Simulation summary

According to r²SCAN+rVV10, Pd2HgSb2 (P21/m) has a total spin moment of 0.00 μB/formula unit.
According to DFT-r2SCAN, Ca2Au9Zn3 (C222) has a net magnetic moment of 0.00 μB per formula unit.
At the r²SCAN+rVV10 level, monoclinic SrGeSe₂ (P2₁/c) shows a total magnetic moment of 0.00 μB/formula unit.
At the DFT-r2SCAN level, hexagonal Sc₃PdAl₃Si₂ (P-62m) shows a net magnetic moment of 0.00 μB per formula unit.
At the r²SCAN+rVV10 level, Cs4Zr5O12 (P-3m1) shows a magnetic moment of 0.00 μB/formula unit.
At the DFT-r2SCAN level, hexagonal Ag₆ZnAl (P-6m2) shows a net magnetic moment per f.u. of 0.00 Bohr magnetons.
At the DFT-r2SCAN level, CuMgF4 (I41md) shows a magnetic moment per formula unit of 0.00 μB.
At the DFT-r2SCAN level, YPt5 (P6/mmm) shows a net magnetic moment per f.u. of 0.00 Bohr magnetons.
According to DFT-r2SCAN, cubic Sc₄CoAl (F-43m) has a total spin moment per formula unit of 0.32 μB.
At the DFT-r2SCAN level, monoclinic Hf₃Fe₄As₄ (Pm) shows a magnetic moment of 0.00 μB/formula unit.
According to DFT-PBEsol, tetragonal Cu₂FeGaSe₄ (I-42m) (remark: another spin order may be lower) has a net moment of 3.88 μB/formula unit.
According to DFT-r2SCAN, rhombohedral NdYZn₂As₂O₂ (R3m) (remark: 4f moments left out) has a net moment per formula unit of 0.00 μB.
At the r²SCAN+U level, triclinic La₃YCr₄O₁₆ (P1) shows a magnetic moment per formula unit of 4.00 μB.
According to DFT-r2SCAN, cubic MgPtBi (F-43m) has a net moment of 0.00 μB/formula unit.
According to DFT-PBE, orthorhombic Sr₃FeSn₂Sb (Cmce) has a net magnetic moment per f.u. of 0.00 Bohr magnetons.
According to r²SCAN+rVV10, rhombohedral Mg₁₉BeSe₁₉S (R3m) has a total magnetic moment per formula unit of 0.00 μB.
According to DFT-r2SCAN, trigonal V₂CoNi₂Si₄ (P3m1) (remark: another spin order may be lower) has a magnetic moment of 1.52 μB/formula unit.
At the TM level, Ti3GeO (Pm-3m) (remark: another spin order may be lower) shows a magnetic moment of 2.24 μB/formula unit.
According to DFT-HSE06, orthorhombic Ba₂FeO₃ (Immm) (remark: other calculations of this phase find no net moment) has a magnetic moment per formula unit of 4.00 μB.
According to r²SCAN+U, monoclinic Ba₆Y₂Co₄O₁₅ (P2/c) has a magnetic moment of 0.00 μB per formula unit.
According to r²SCAN+U, BaMn2O4 (Pbcm) has a net magnetic moment of 0.00 μB/formula unit.
According to r²SCAN+rVV10, orthorhombic Bi₂CrSbS₆ (Pmn2₁) has a magnetic moment of 3.0 μB per formula unit.
At the DFT-r2SCAN level, monoclinic Li₄Cu₃O₆ (Cm) shows a magnetic moment of 1.00 μB/formula unit.
According to DFT-r2SCAN, Li5FeTi6O16 (Pm) (remark: another spin order may be lower) has a net magnetic moment of 5.01 μB/formula unit.